First-principles data

Within r²SCAN+rVV10, cubic Rb$_{2}$LiGdI$_{6}$ (space group Fm-3m, #225) is found to have a saturation magnetisation μ_0M_s of 0.20 T.
Mg substituting for Ge (6-fold site) in titanite-type CaGe2O5 (space group C2/c) (1 in 8) was studied in HSE, where its theoretical gap between the highest occupied and lowest unoccupied levels equals 2.373 eV, its total magnetic moment per cell equals 2 μ_B and its maximum atom-resolved spin moment equals 0.765 μ_B.